DFT results

Calculations on Nb3Ta2ZrN6 (space group #12) with PET-MAD-S 1.6 (machine-learned potential) yield a unit cell volume of 264.4 Å³, a number of formula units Z of 2 and a volume per atom of 11.02 Å³.